First-principles data

Compound & Symmetry & Method & Remark & Result \\
\hline
rhombohedral RbTl2Cu2Br7 & R32 & r2SCAN+rVV10 & - & copper site moment 0.46 μ_B \\
MnPt (110) (P4/mmm)/Bi2SiO5 (100) (Cmc2_1) & - & r2SCAN+rVV10 & - & closest atomic contact across the interface 1.83 angstrom; dipole potential step across the interface 1.07 eV \\
hexagonal Al3As2Sb & P6_3mc & PET-OMat-S (machine-learned potential) & - & lowest Γ-point phonon frequency excluding acoustic modes (imaginary reported as negative) 35.30 1/cm; orientation-averaged phonon thermal conductivity at 300 K 26.67 W m-1 K-1; lattice contribution to the thermal conductivity normal to the c axis at 300 K 31.45 W m-1 K-1; lattice thermal conductivity in the c direction at 300 K 17.12 W m-1 K-1; mean κ_lat of the monoisotopic crystal at T = 300 K 26.96 W m-1 K-1 \\
tetragonal SrScO & P4/nmm & r²SCAN & the magnetic order is undecided & largest atom-resolved magnetic moment 0.11 μ_B; magnetisation μ0M 0.00 T; modulus of the electron spin polarization P(EF) 5 % \\